We ran r2SCAN on AlPtFe (space group Cmcm, #63) and found that its site moments (Fe) is 2.96 μB, its site moments (Pt) is 0.10 μB and its site moments (Al) is -0.06 μB.